CsCoCl4 (space group I41/a) / r²SCAN+U / conventional cell volume (Z = 4) 820.8 Å³